[r²SCAN+rVV10] Ho4ScO5Br5 [No. 130]: unit cell volume (Z = 4) = 1259 Å³
[r2SCAN meta-GGA] Sc2Ga [No. 139]: unit cell volume (6 atoms) = 124.9 Å³
[r²SCAN+rVV10] Mo2Te3 [No. 2]: unit cell volume = 464.0 Å³, number of atoms in the cell = 20
[DFT (PBE)] ordered Bi2Sn0.5Ge1.5O7 [No. 166]: unit cell volume (hexagonal axes) = 845.0 Å³, number of atoms in the cell = 66
[r2SCAN meta-GGA] Sc3Pd3BeSi2 [No. 189]: unit cell volume = 142.1 Å³, number of formula units Z = 1
[r²SCAN+rVV10] C8H6ClI [No. 1]: unit cell volume = 801.3 Å³, number of atoms in the cell = 64
[mBEEF] Zr6FeGaSn [No. 174]: unit cell volume (9 atoms) = 182.3 Å³
[SevenNet-0 (machine-learned potential)] MnZnTe2 [No. 160] (remark: not the ground state): unit cell volume (hexagonal axes, Z = 3) = 370.4 Å³
[r²SCAN+D4] BiOF [No. 62]: unit cell volume = 172.6 Å³, number of atoms in the cell = 12
[MACE-MPA-0 (machine-learned potential)] Hf4Fe3Ir [No. 123]: unit cell volume (8 atoms) = 127.4 Å³
[optB88-vdW] Ge3Si [No. 156]: unit cell volume = 185.6 Å³, number of formula units Z = 2, volume per atom = 23.20 Å³
[r²SCAN+rVV10] CaYCuBr6 [No. 5]: unit cell volume = 552.6 Å³, number of formula units Z = 2, volume per atom = 30.70 Å³
[PBE+U] Cd3FeC4O12 [No. 2]: unit cell volume (Z = 1) = 231.4 Å³
[r2SCAN meta-GGA] GdOF [C2/m]: unit cell volume (24 atoms) = 453.1 Å³
[HSE06 hybrid DFT] Mo2CSi [No. 31]: unit cell volume (Z = 2) = 101.0 Å³
[r2SCAN meta-GGA] ScAgSn [F-43m]: unit cell volume = 272.2 Å³, number of formula units Z = 4
[r²SCAN+rVV10] Zr2NiGe [No. 11]: unit cell volume (Z = 2) = 142.1 Å³, volume per atom = 17.76 Å³
[DFT (PBE)] Cs2PtI6 [Fm-3m]: unit cell volume = 1660 Å³, number of formula units Z = 4
[r²SCAN+rVV10] YZrAsS5 [P21]: unit cell volume (Z = 4) = 649.9 Å³
[DFT (PBEsol)] Ti3Mo4 [R3m]: unit cell volume (hexagonal axes, Z = 3) = 323.7 Å³, volume per atom = 15.42 Å³
[r2SCAN meta-GGA] SrGa2GeN4 [No. 9]: unit cell volume = 2080 Å³, number of formula units Z = 20
[DFT (PBE)] Y2CdS4 [No. 122]: unit cell volume (Z = 4) = 691.3 Å³, volume per atom = 24.69 Å³
[r²SCAN+rVV10] RbSrYCl6 [No. 163]: unit cell volume = 605.9 Å³, number of atoms in the cell = 18, volume per atom = 33.66 Å³
[PET-OMAD-S (machine-learned potential)] TlCdInBr6 [No. 149]: unit cell volume = 302.9 Å³, number of formula units Z = 1, volume per atom = 33.65 Å³